{"compound": "Y3Pd2", "space_group": "R-3, rhombohedral", "method": "GGA-PBEsol", "resistivity at 300 K of a square wire 8 nm wide [μΩ cm]": 207.9}
{"compound": "Mg2Ga5", "space_group": "I4/mmm, tetragonal", "method": "GGA-PBEsol", "resistivity at 300 K of a square wire 8 nm wide [μΩ cm]": 30.4}